DFT results

[PBE] Lu (space group P63/mmc), +3% biaxial strain in the (0001) plane, other dimensions held: D(E) averaged from about 0.2 eV below to about 0.2 eV above E_F = 1.766 states/eV per atom, ⟨v_F⟩ = 2.874 10⁵ m/s, energy relative to the unstrained structure = 19.67 meV/atom, mean in-plane normal stress in the tension-positive convention = 3.283 GPa
[MACE-MPA-0 (machine-learned potential)] TiMoC (space group R3m) (remark: without LO-TO splitting): top zone-centre optical mode = 502 cm^-1
[HSE06] CsTlSn2Se6 (space group P1): calculated minimum direct band gap = 1.94 eV
[PBEsol] Zr5Sb3 (space group P63/mcm, hexagonal), compare: elements: GGA-PBEsol atomic volume = 21.84 Å³ per atom, PBEsol formation enthalpy ΔH_f at 0 K = -0.752 eV/atom, largest magnetic moment on any atom in GGA-PBEsol = 0.00 μ_B
[r²SCAN+rVV10] MgIn2SnP4 (space group P-42m, tetragonal): formation energy = -0.37 eV/atom
[r2SCAN] NiSiP (space group P213, cubic): cell volume per atom = 14.0 Å³ per atom
[r²SCAN+rVV10] 2H-WTe2: ρ = 9.46 g/cm^3, decomposition energy ΔE_d (compound minus competing phases) = 30 meV/atom, crystal binding energy relative to isolated atoms = 4.55 eV/atom [measured: WTe2 (orthorhombic, Pmn21): density = 9.51 g/cm³]
[r2SCAN] TlPbAs (space group P-3m1, trigonal): total magnetic moment per atom = 0.00 μB/atom